Q: What does GGA-PBEsol give for rhombohedral V2CSi (space group R-3m, No. 166)?
A: The unit cell volume (hexagonal axes, 12 atoms) is 135.0 Å³ and the volume per atom is 11.25 Å³.

Task: estimate the r²SCAN result for orthorhombic RuIr3Ga4 (space group Pmmm, No. 47).
Answer: cell volume V (8 atoms) 109.6 Å³ and volume per atom 13.70 Å³

Task: estimate the MACE-MPA-0 (machine-learned potential) result for TiSi2-type TiGe2.
Answer: cell volume 385.1 Å³ and number of formula units Z 8

Task: estimate the r²SCAN50 result for rhombohedral InGa4P3Sb2 (space group R3m, No. 160).
Answer: volume of the conventional unit cell (hexagonal axes, 30 atoms) 719.2 Å³ and volume per atom 23.97 Å³

Q: What does r²SCAN+U give for orthorhombic PbCu2Ge2O7 (space group Cmcm, No. 63)?
A: The conventional cell volume is 698.9 Å³ and the number of formula units Z is 4.

Task: estimate the HSE06+D3(BJ) result for trigonal Hf3S3SeTe2 (space group P31m, No. 157).
Answer: cell volume 217.6 Å³ and number of formula units Z 1

Task: estimate the GGA-PBEsol result for cubic PtCuAgSb (space group F-43m, No. 216).
Answer: unit cell volume (Z = 4) 265.0 Å³

Q: What does rev-vdW-DF2 give for trigonal HfZrTi2Se8 (space group P3m1, No. 156)?
A: The conventional cell volume (12 atoms) is 278.0 Å³ and the volume per atom is 23.17 Å³.

Q: What does MEAM (force field) give for A15 V3Pt (space group Pm-3n, No. 223)?
A: The unit cell volume is 112.1 Å³ and the number of atoms in the cell is 8.

Task: estimate the GGA-PBE result for cubic Ca4Te3Se (space group Pm-3m, No. 221).
Answer: conventional cell volume (8 atoms) 250.3 Å³

Q: What does DFT-LDA give for monoclinic Zr2WTiSi4 (space group Pm, No. 6)?
A: The unit cell volume (8 atoms) is 122.8 Å³ and the volume per atom is 15.35 Å³.

Task: estimate the DFT-LDA result for tetragonal MnFe3 (space group P4/mmm, No. 123).
Answer: unit cell volume 41.45 Å³ and number of atoms in the cell 4

Q: What does r²SCAN give for orthorhombic SrAuCd (space group Pnma, No. 62)?
A: The conventional cell volume (12 atoms) is 312.8 Å³.

Q: What does DFT-LDA give for monoclinic Si2GeO6 (space group C2, No. 5)?
A: The volume of the conventional unit cell is 224.7 Å³, the number of atoms in the cell is 18 and the volume per atom is 12.48 Å³.

Task: estimate the HSE06+D3 result for LiBe5NOF12 (space group P1).
Answer: cell volume 237.0 Å³ and number of atoms in the cell 20

Task: estimate the r²SCAN result for monoclinic FePdAs6 (space group C2/m, No. 12).
Answer: cell volume V 593.9 Å³ and number of atoms in the cell 32

Q: What does r²SCAN give for trigonal CaMn2As2 (space group P-3m1, No. 164)?
A: The unit cell volume is 107.8 Å³ and the number of atoms in the cell is 5.

Q: What does PET-OMat-S (machine-learned potential) give for Au2NiIn (space group Pmmm)?
A: The conventional cell volume is 67.52 Å³, the number of formula units Z is 1 and the volume per atom is 16.88 Å³.

Task: estimate the r²SCAN result for ZrIr (space group Cmcm).
Answer: volume of the unit cell (16 atoms) 292.6 Å³

Task: estimate the PBE+D3(BJ) result for trigonal TaHf2S4Se2 (space group P-3m1, No. 164).
Answer: conventional cell volume (9 atoms) 192.4 Å³

Q: What does r²SCAN give for orthorhombic Ti6IrAl (space group Amm2, No. 38)?
A: The unit cell volume is 260.2 Å³ and the number of formula units Z is 2.

Task: estimate the GGA-PBEsol result for Zn5In2Se8 (space group I-4m2).
Answer: cell volume 730.0 Å³, number of formula units Z 2 and volume per atom 24.33 Å³

Q: What does r²SCAN give for monoclinic Ba6S5 (space group C2/m, No. 12)?
A: The volume of the conventional unit cell is 796.6 Å³ and the number of formula units Z is 2.

Q: What does r²SCAN+rVV10 give for La3CuN3 (space group P4/mmm)?
A: The unit-cell volume (7 atoms) is 122.9 Å³.

Q: What does GGA-PBEsol give for cubic PaNpO6 (space group Fm-3m, No. 225)?
A: The cell volume V (Z = 4) is 571.5 Å³ and the volume per atom is 17.86 Å³.

Task: estimate the GGA-PBEsol result for monoclinic LaLuTa2O8 (space group C2, No. 5).
Answer: cell volume (24 atoms) 302.6 Å³

Task: estimate the r²SCAN+U result for cubic Li4Ba7Co4O17 (space group P-43m, No. 215).
Answer: unit cell volume 547.2 Å³ and number of formula units Z 1

Task: estimate the r²SCAN+rVV10 result for tetragonal Sr2NiTiO5 (space group P4/mmm, No. 123).
Answer: unit-cell volume (9 atoms) 110.7 Å³

Task: estimate the GGA-PBEsol result for MnP-type ZrTe.
Answer: unit cell volume (8 atoms) 189.9 Å³

Task: estimate the PET-OMat-S (machine-learned potential) result for triclinic Zn2GeSiAs4 (space group P1, No. 1).
Answer: unit cell volume 369.0 Å³, number of formula units Z 2 and volume per atom 23.06 Å³

Q: What does r²SCAN give for Zr6ZnGa (space group P4/mmm)?
A: The unit cell volume is 163.9 Å³ and the number of formula units Z is 1.

Task: estimate the PBE+D3(BJ) result for InTe (space group P-6m2).
Answer: cell volume 281.5 Å³ and number of atoms in the cell 8